DFT results

r2SCAN+rVV10 run on C22H36MnN6O12 [P-1] finished: cell volume V (77 atoms) = 653.7 Å³
DFT (r2SCAN) run on C1 F1 Sr1 [C2/m] finished: conventional cell volume (12 atoms) = 212.8 Å³, volume per atom = 17.73 Å³
DFT (PBE) run on As1 In3 P2 [Imm2] finished: unit cell volume = 332.4 Å³, number of atoms in the cell = 12, volume per atom = 27.70 Å³
DFT (r2SCAN) run on Mg1 Pd6 Pt5 [Cmmm] finished: volume of the conventional unit cell (Z = 2) = 361.7 Å³
DFT (r2SCAN) run on Be2 Ge2 P3 Sb1 [C2] finished: unit cell volume = 307.8 Å³, number of atoms in the cell = 16
DFT (PBEsol) run on Bi1 Hf1 La1 O6 [P312] finished: unit cell volume (Z = 1) = 134.8 Å³, volume per atom = 14.98 Å³
Stillinger-Weber (force field) run on Cd4 Se1 Te3 [Amm2] finished: unit-cell volume = 517.3 Å³, number of atoms in the cell = 16
r2SCAN+rVV10 run on tantalum tetratelluride (TaTe4) [P4/nbm] finished: volume of the conventional unit cell = 293.2 Å³, number of formula units Z = 2
r2SCAN+rVV10 run on Ca1 Cd2 Te3 [Cc] finished: conventional cell volume (24 atoms) = 899.8 Å³, volume per atom = 37.49 Å³
PET-MAD-S 1.6 (machine-learned potential) run on Ge5 Si10 Sn1 [P1] finished: volume of the conventional unit cell = 347.7 Å³, number of formula units Z = 1
r2SCAN0 run on Ca3 Pb1 Sn2 Te6 [C2/m] finished: conventional cell volume (24 atoms) = 785.2 Å³
DFT (LDA) run on Ge5 Si1 [Imm2] finished: cell volume (12 atoms) = 260.3 Å³, volume per atom = 21.70 Å³